DFT (PBEsol) run on Zn2PSb3 (space group Cmc21) finished: unit cell volume = 642.3 Å³, number of formula units Z = 4
DFT (PBEsol) run on Ba4Mo8N17 (space group P312) finished: unit cell volume = 469.5 Å³, number of formula units Z = 1
PET-OMat-S (machine-learned potential) run on PbZnSeTe (space group P3m1) finished: unit cell volume (Z = 1) = 139.6 Å³
r2SCAN meta-GGA run on Sn2Pt2Sr (space group P2_1/m, No. 11) finished: unit cell volume = 232.2 Å³, number of formula units Z = 2, volume per atom = 23.22 Å³
DFT (PBE) run on wurtzite InAs (space group P6_3mc, No. 186) finished: unit cell volume (4 atoms) = 118.4 Å³, volume per atom = 29.60 Å³
MACE-MPA-0 (machine-learned potential) run on TaBa2CsO5 (space group Immm, No. 71) finished: unit cell volume (18 atoms) = 342.9 Å³, volume per atom = 19.05 Å³
PET-OMAD-S (machine-learned potential) run on W2LaLiO8 (space group I-4, No. 82) finished: unit cell volume (Z = 2) = 324.2 Å³, volume per atom = 13.51 Å³
HSE06 hybrid DFT run on corundum-type Mn2O3 finished: unit cell volume (hexagonal axes, Z = 6) = 305.9 Å³, volume per atom = 10.20 Å³
r2SCAN meta-GGA run on CuCo5Ti4 (space group P4/mmm, No. 123) finished: unit cell volume (10 atoms) = 128.6 Å³
r2SCAN+D4 run on ordered In0.5Al0.5P (space group I-42d, No. 122) finished: unit cell volume = 363.4 Å³, number of atoms in the cell = 16
SCAN run on GaRhFeZr (space group F-43m, No. 216) finished: unit cell volume (Z = 4) = 232.4 Å³
HSE12 run on Pt4Pd3Au5 (space group Cm) finished: unit cell volume = 383.1 Å³, number of atoms in the cell = 24